Computed values

With DFT-r2SCAN, we obtain for LaHg<sub>2</sub> (space group P6/mmm, no. 191) a mass density of 11.26 g/cm³, an atomization energy per atom of 2.20 eV per atom and a density of states at the Fermi level of 0.70 per eV per atom.

With r2SCAN+rVV10, we obtain for RuPo<sub>2</sub> (space group Pbcn, no. 60) a mass density of 11.19 g/cm³, a ΔE vs. competing phases of 20 meV atom⁻¹ and an atomization energy per atom of 3.90 eV per atom.

Calculations on GdAgCuI5 (space group P-1) with DFT-r2SCAN yield a mass density of 5.37 g/cm³, a ΔE vs. competing phases of 24 meV atom⁻¹ and an atomization energy per atom of 3.05 eV per atom.

Calculations on Zn<sub>2</sub>ThGe<sub>4</sub>O<sub>12</sub> (space group R-3, no. 148) with DFT-r2SCAN yield a mass density of 6.80 g/cm³, a ΔE vs. competing phases of 19 meV atom⁻¹ and an atomization energy per atom of 5.23 eV per atom.

When CuAlTe2 (chalcopyrite, I-42d) is measured, the density is 5.5 g/cm³. Calculations on copper aluminium ditelluride (space group P-42m, no. 111) with r2SCAN+D4 yield a mass density of 5.54 g/cm³.

With DFT-r2SCAN, we obtain for NaTl<sub>2</sub>VO<sub>4</sub> (space group Imm2, no. 44) a mass density of 5.66 g/cm³, a ΔE vs. competing phases of 42 meV atom⁻¹ and an atomization energy per atom of 4.52 eV per atom.

With DFT-r2SCAN, we obtain for NbW (space group P4/nmm) a mass density of 13.67 g/cm³, a ΔE vs. competing phases of 18 meV atom⁻¹, an atomization energy per atom of 7.24 eV per atom and a density of states at the Fermi level of 0.56 per eV per atom.

Calculations on Sc<sub>3</sub>WC<sub>4</sub> (space group I4/mmm, no. 139) with DFT-r2SCAN yield a mass density of 6.53 g/cm³, an atomization energy per atom of 6.81 eV per atom and a density of states at the Fermi level of 0.35 per eV per atom.